Computed values

Fe$_2$Pt$_4$Pd$_3$ [C2/m] by GGA-PBEsol => volume of the unit cell (18 atoms) 256.1 Å³
Sr2Mg2ZnHg3Si4 [Pm] by r2SCAN meta-GGA => volume of the unit cell 264.6 Å³, number of atoms in the cell 12, volume per atom 22.05 Å³
KAgCdS$_2$ [P2/c] by DFT-LDA => volume of the unit cell 241.5 Å³, number of atoms in the cell 10, volume per atom 24.15 Å³
InTiAsO$_6$ [P312] by r2SCAN meta-GGA => volume of the unit cell 97.56 Å³, number of atoms in the cell 9
CuSiB$_6$ [Cmce] by r2SCAN+rVV10 => volume of the unit cell 567.7 Å³, number of atoms in the cell 64, volume per atom 8.870 Å³
Mn$_4$FeNi$_5$ [P4/mmm] by GGA-PBEsol => volume of the unit cell (10 atoms) 116.5 Å³
Li$_6$La$_5$Se$_8$ [R$\bar{3}$m] by r2SCAN+rVV10 => volume of the unit cell (hexagonal axes, Z = 3) 1329 Å³
NiFeCl$_5$ [C2/c] by r2SCAN+U+rVV10 => volume of the unit cell 663.9 Å³, number of atoms in the cell 28
Y$_2$PSb [P4/mmm] by r2SCAN meta-GGA => volume of the unit cell 106.2 Å³, number of formula units Z 1, volume per atom 26.54 Å³
Zr$_2$N$_2$O [I4/mmm] by SevenNet-l3i5 (machine-learned potential) => volume of the unit cell (10 atoms) 183.1 Å³
HgBeSe$_2$ [I$\bar{4}$2d] by r2SCAN+rVV10 => volume of the unit cell 352.6 Å³, number of formula units Z 4
Li$_3$VS$_4$ [P$\bar{4}$3m] by r2SCAN meta-GGA => volume of the unit cell 208.7 Å³, number of formula units Z 1
Y$_4$MgO$_4$S$_3$ [R$\bar{3}$m] by r2SCAN meta-GGA => volume of the unit cell (hexagonal axes) 600.1 Å³, number of atoms in the cell 36
Cs2LiSbS4 [I-42m] by r2SCAN+rVV10 => volume of the unit cell (Z = 2) 474.6 Å³, volume per atom 29.66 Å³
TaW [Cmmm] by r2SCAN meta-GGA => volume of the unit cell 67.41 Å³, number of formula units Z 2, volume per atom 16.85 Å³
gray tin (Sn) by r2SCAN meta-GGA => volume of the unit cell (8 atoms) 283.1 Å³
CdZn$_3$O$_4$ [P2$_1$] by r2SCAN meta-GGA => volume of the unit cell 204.8 Å³, number of formula units Z 2
Ag2Cu7 [P-31m] by r2SCAN meta-GGA => volume of the unit cell 115.7 Å³, number of atoms in the cell 9
GeMoO4 [I41md] by r2SCAN meta-GGA => volume of the unit cell (24 atoms) 249.4 Å³, volume per atom 10.39 Å³
AuSn [P21/m] by SevenNet-l3i5 (machine-learned potential) (remark: doubtful: it relaxed to a cell whose proportions differ from the given one's by over 8%) => volume of the unit cell 92.57 Å³, number of formula units Z 2, volume per atom 23.14 Å³
Gd2Ir3Si [R-3m] by r2SCAN meta-GGA => volume of the unit cell (hexagonal axes) 315.7 Å³, number of formula units Z 3
SnSi$_2$Ge$_3$ [C222$_1$] by GGA-PBEsol => volume of the unit cell (24 atoms) 564.0 Å³
Sb16S3 [R-3m] by r2SCAN+rVV10 => volume of the unit cell (hexagonal axes, 57 atoms) 1648 Å³, volume per atom 28.91 Å³
SrLaAlO4 [I4mm] by SevenNet-l3i5 (machine-learned potential) => volume of the unit cell 181.1 Å³, number of formula units Z 2
ZnGeO$_3$ [Amm2] by PET-OMAD-S (machine-learned potential) => volume of the unit cell 142.5 Å³, number of formula units Z 2
MgAl2TiN4 [P-6m2] by GGA-PBE => volume of the unit cell 88.63 Å³, number of formula units Z 1
GaNi$_3$ [R$\bar{3}$m] by GGA-PBEsol => volume of the unit cell (hexagonal axes) 395.8 Å³, number of atoms in the cell 36, volume per atom 10.99 Å³
Si$_3$Ge$_5$ [R3m] by Tersoff (force field) => volume of the unit cell (hexagonal axes) 518.5 Å³, number of formula units Z 3
Tl$_3$TaSe$_4$ [I$\bar{4}$3m] by r2SCAN+rVV10 => volume of the unit cell 490.4 Å³, number of formula units Z 2
ZnSO$_4$ [P$\bar{1}$] by r2SCAN meta-GGA => volume of the unit cell 767.2 Å³, number of atoms in the cell 36
Bi$_3$Nb$_{12}$ReO$_{36}$ [P1] by r2SCAN meta-GGA => volume of the unit cell (52 atoms) 668.7 Å³
PtCuZn$_3$ [C2/c] by r2SCAN meta-GGA => volume of the unit cell 269.8 Å³, number of atoms in the cell 20